{"formula": "Mg4Pt2AlSi", "sg": "P-6m2", "xc": "r2SCAN meta-GGA", "elastic constant (C11) [GPa]": 230, "elastic constant (C12) [GPa]": 96.7, "elastic constant (C13) [GPa]": 35.1, "elastic constant (C33) [GPa]": 164, "elastic constant (C44) [GPa]": 60.9}
{"formula": "hexagonal YCu2Zn3", "sg": "P6/mmm", "xc": "r2SCAN meta-GGA", "elastic constant (C11) [GPa]": 164, "elastic constant (C12) [GPa]": 68.8, "elastic constant (C13) [GPa]": 72.4, "elastic constant (C33) [GPa]": 193, "elastic constant (C44) [GPa]": 54.4}
{"formula": "cubic CuMn4AlSe8", "sg": "F-43m", "xc": "r2SCAN meta-GGA", "elastic constant (C11) [GPa]": 87.0, "elastic constant (C12) [GPa]": 62.9, "elastic constant (C44) [GPa]": 34.1}
{"formula": "tetragonal Sc2RuAuC", "sg": "P4/mmm", "xc": "r2SCAN meta-GGA", "elastic constant (C11) [GPa]": 253, "elastic constant (C12) [GPa]": 34.5, "elastic constant (C13) [GPa]": 96.5, "elastic constant (C33) [GPa]": 450, "elastic constant (C44) [GPa]": 54.4, "elastic constant (C66) [GPa]": 38.0}